Computed values

Formula & Symmetry & Theory & Result & experiment \\
\hline
In2TeSe & P4mm & r2SCAN+rVV10 & bulk modulus 42 GPa & - \\
CaAuZn$_{3}$ intermetallic & Cmcm & r2SCAN & unscreened free-carrier plasma energy ħω_p 6.00 eV; minimum principal-axis bare plasma energy ħω_p,min 5.61 eV; lowest-energy plasmon 10.85 eV; −ε′/ε″ (633 nm) 1.4; solar absorptance of an opaque sample 21 %; fraction of daylight transmitted by a 10-nm-thick film 31 % & - \\
Cu3Au-type PdCu$_{3}$ & - & revPBE & lattice parameter a 3.749 Å & a = 3.65 Å (L1_2) \\
VFe$_{4}$Zn intermetallic & F$\bar{4}$3m & r2SCAN & plasma energy 3.66 eV; RMS Fermi velocity 4.44 ×10⁵ m/s; resistivity–mean free path product (ρλ) 17.9 ×10⁻¹⁶ Ω m²; spin polarization of the current 58 % & - \\
CsCoC$_{4}$O$_{4}$ & I$\bar{4}$ & r2SCAN & average volume per atom 18.6 Å³/atom & - \\
In2AlSb3 & I-4m2 & r2SCAN+rVV10 and r2SCAN & average electronic dielectric constant 12.85 & - \\
barium scandium tin oxide (Ba$_{2}$ScSnO$_{6}$) & Fm$\bar{3}$m & LDA & lowest ω$_{opt}$(Γ) (< 0 if imaginary) 89.90 1/cm & - \\
Pb$_{13}$O$_{10}$Br$_{6}$ & C2/c & r2SCAN & formation enthalpy -1.26 eV/atom & - \\